PBEsol+D3(BJ) predicts that ordered Mg₀.₅Cd₀.₅Se (P-4m2, #115) has a unit cell volume (4 atoms) of 107.7 Å³.
PBEsol predicts that L12 Ni₃Pd has a unit cell volume of 46.15 Å³ and a number of atoms in the cell of 4.
PBEsol+D3(BJ)-ATM predicts that MgAg2SiSe4 (I-42m) has a volume of the conventional unit cell of 381.8 Å³ and a number of atoms in the cell of 16.
r2SCAN+rVV10 gives RuSbAs (P21/c) a volume of the conventional unit cell (Z = 4) of 227.0 Å³.
LDA gives hcp Mg (P63/mmc) a unit-cell volume (2 atoms) of 43.17 Å³.
r2SCAN+D3(BJ) gives MgCu2HfTe4 (I-42m) a unit-cell volume (Z = 2) of 469.5 Å³.
B3LYP gives MnP-type IrSi (Pnma, #62) a unit cell volume of 117.8 Å³ and a number of formula units Z of 4.
PBEsol predicts that HgMg2Zn2SeTe4 (Cm) has a unit cell volume of 1203 Å³ and a number of formula units Z of 4.
PBE0 predicts that Mg₂AlNO₂ (Cmc2₁, #36) has a unit cell volume (Z = 4) of 272.9 Å³.
HSE06 gives V₂MoMn (Pmma, #51) a unit-cell volume of 102.6 Å³ and a number of formula units Z of 2.
r²SCAN predicts that Ba₂FeOsO₆ (P6₃mc, #186) has a unit cell volume of 274.6 Å³ and a number of formula units Z of 2.
r²SCAN predicts that Li₂PtAl (F-43m, #216) has a conventional cell volume (Z = 4) of 217.3 Å³ and a volume per atom of 13.58 Å³.
EAM (force field) predicts that TiAg₄ (I4/m, #87) has a unit cell volume (Z = 2) of 172.5 Å³.
PBEsol gives OsPt4 (R-3m) a unit cell volume (hexagonal axes) of 221.8 Å³ and a number of atoms in the cell of 15.
r²SCAN predicts that KNaCdSnS₄ (I-4, #82) has a unit cell volume of 428.4 Å³, a number of formula units Z of 2 and a volume per atom of 26.77 Å³.
r²SCAN predicts that SrIrPdGa₂ (I-4m2, #119) has a conventional cell volume of 194.4 Å³, a number of atoms in the cell of 10 and a volume per atom of 19.44 Å³.